crystal; space group; system; method; result; lab value
hexagonal HfCuGa; P-62m, #189; -; r²SCAN; "second-order elastic constant C33 213.3 GPa; second-order elastic constant C44 106.4 GPa; ν_VRH 0.254; vL (polycrystal) 4.862 km/s; polycrystalline transverse sound velocity 2.791 km/s; ΘD (elastic) 368.0 K"; -
hexagonal Ti2AlN; P63/mmc, #194; -; rev-vdW-DF2; "second-order elastic constant C33 291 GPa; second-order elastic constant C44 130 GPa; second-order elastic constant C66 124 GPa"; -
gallium(III) nitride (GaN); -; -; revPBE+D3; "second-order elastic constant C33 368 GPa; second-order elastic constant C44 88.3 GPa; second-order elastic constant C66 104 GPa"; C33 = 398 GPa (wurtzite, single crystal, bulk), C44 = 105 GPa (wurtzite), C66 = 122 GPa (wurtzite, Brillouin scattering)
mullite-type Bi2Ga4O9; -; -; rVV10; "second-order elastic constant C33 192 GPa; second-order elastic constant C44 57.7 GPa; second-order elastic constant C66 66.2 GPa"; -
MgYRh2Sn2; P-3m1; -; PBEsol; "second-order elastic constant C33 120.8 GPa; second-order elastic constant C44 50.23 GPa; ν_VRH 0.305; vL (polycrystal) 4.490 km/s; polycrystalline transverse sound velocity 2.379 km/s; ΘD (elastic) 293.9 K"; -
tetragonal LuNiSi; I41md, #109; fixed CeNiSi cell; r²SCAN; "second-order elastic constant C33 156.8 GPa; second-order elastic constant C44 44.03 GPa; ν_VRH 0.269; vL (polycrystal) 4.290 km/s; polycrystalline transverse sound velocity 2.412 km/s; ΘD (elastic) 301.1 K"; -
molybdenum (Mo); -; -; vdW-DF-cx; "second-order elastic constant C33 490 GPa; second-order elastic constant C44 107 GPa; second-order elastic constant C66 107 GPa"; C44 = 107 GPa (bcc (A2))
HfTiCo2Ge4; P4mm; -; r²SCAN; "second-order elastic constant C33 196.6 GPa; second-order elastic constant C44 95.85 GPa; ν_VRH 0.248; vL (polycrystal) 5.362 km/s; polycrystalline transverse sound velocity 3.105 km/s; ΘD (elastic) 416.3 K"; -
Cd2ZnS2Te; I-4m2; -; PBEsol; "second-order elastic constant C33 70.41 GPa; second-order elastic constant C44 19.20 GPa; ν_VRH 0.365; vL (polycrystal) 3.928 km/s; polycrystalline transverse sound velocity 1.811 km/s; ΘD (elastic) 206.2 K"; -
Ti2GeC MAX phase; -; -; revPBE; "second-order elastic constant C33 277 GPa; second-order elastic constant C44 111 GPa; second-order elastic constant C66 102 GPa"; -
tetragonal Sc5OsPd4; P4/mmm, #123; -; PBEsol; "second-order elastic constant C33 190.1 GPa; second-order elastic constant C44 54.95 GPa; ν_VRH 0.326; vL (polycrystal) 5.001 km/s; polycrystalline transverse sound velocity 2.542 km/s; ΘD (elastic) 329.1 K"; -
BaMnF4; Cmc21; -; r2SCANh; "second-order elastic constant C33 71.0 GPa; second-order elastic constant C44 21.7 GPa; second-order elastic constant C66 23.9 GPa"; -
TaNb3TiN5; P3m1; -; PBEsol; "second-order elastic constant C33 811.1 GPa; second-order elastic constant C44 196.4 GPa; ν_VRH 0.234; vL (polycrystal) 8.155 km/s; polycrystalline transverse sound velocity 4.808 km/s; ΘD (elastic) 726.0 K"; -
Cd3HgS3Te; R3m; -; LC-ωPBE; "second-order elastic constant C33 101.7 GPa; second-order elastic constant C44 16.33 GPa; ν_VRH 0.366; vL (polycrystal) 3.888 km/s; polycrystalline transverse sound velocity 1.787 km/s; ΘD (elastic) 200.8 K"; -
tetragonal Hg2MgSTe2; I-4m2, #119; -; PBEsol; "second-order elastic constant C33 52.82 GPa; second-order elastic constant C44 14.57 GPa; ν_VRH 0.373; vL (polycrystal) 3.080 km/s; polycrystalline transverse sound velocity 1.387 km/s; ΘD (elastic) 148.3 K"; -
tetragonal ScZrO; P4/nmm, #129; -; PBEsol; "second-order elastic constant C33 190.9 GPa; second-order elastic constant C44 74.79 GPa; polarization-averaged intraband plasma energy 4.105 eV; Drude plasma frequency for light polarized in the basal plane 3.730 eV; ωp ∥ c 4.767 eV; (ρλ)_avg over directions 11.58 10⁻¹⁶ Ω m²"; -
trigonal Sr2In6Ge; P-3m1, #164; -; HSE06; "second-order elastic constant C33 60.01 GPa; second-order elastic constant C44 18.62 GPa; ν_VRH 0.306; vL (polycrystal) 3.212 km/s; polycrystalline transverse sound velocity 1.697 km/s; ΘD (elastic) 186.2 K"; -
Ti3Cr2; R-3m; -; BEEF-vdW; "second-order elastic constant C33 253.2 GPa; second-order elastic constant C44 64.16 GPa; ν_VRH 0.315; vL (polycrystal) 6.462 km/s; polycrystalline transverse sound velocity 3.361 km/s; ΘD (elastic) 457.4 K"; -
α-trimagnesium dibismuthide; P-3m1, #164; -; rev-vdW-DF2; "second-order elastic constant C33 70.3 GPa; second-order elastic constant C44 13.8 GPa; second-order elastic constant C66 14.9 GPa"; -
B6O; R-3m; -; AM05; "second-order elastic constant C33 464 GPa; second-order elastic constant C44 178 GPa; second-order elastic constant C66 231 GPa"; -
α-titanium silicocarbide; -; -; revTPSS; "second-order elastic constant C33 372 GPa; second-order elastic constant C44 168 GPa; second-order elastic constant C66 146 GPa"; -